First-principles data

Q: What does HSE06, as a correction to r²SCAN+rVV10 give for the (10-11) surface of B6As [R-3m] (remark: about 0.5 eV less on a face of like energy)?
A: The surface ionisation energy by HSE06 is 7.03 eV and the surface electron affinity by HSE06 is 3.62 eV.

Q: What does HSE06, as a correction to r²SCAN+rVV10 give for a (001)-oriented surface of triclinic Cd4AuAl(BF4)4F12 [P-1]?
A: The surface ionisation energy by HSE06 is 12.16 eV and the surface electron affinity by HSE06 at the most stable face is 8.83 eV.